The Mg_Ga defect in zinc-blende gallium phosphide was studied in HSE06 (remark: shallow levels aren't counted), where its lowest-energy charge state throughout the bandgap equals -1 e.